Simulation summary

* In3AsTe3 (space group Cm): HSE06+SOC σ/τ (no doping, third principal direction, T = 300 K) 0.00047 ×10¹⁸ per Ω m s, σ/τ (no doping, third principal direction, T = 600 K) 0.054 ×10¹⁸ per Ω m s, σ/τ (no doping, third principal direction, T = 900 K) 0.32 ×10¹⁸ per Ω m s
* ordered In0.5Ga0.5N (space group I-42d): HSE06+SOC intrinsic conductivity per unit relaxation time (σ/τ) at T = 900 K 0.00070 ×10¹⁸ per Ω m s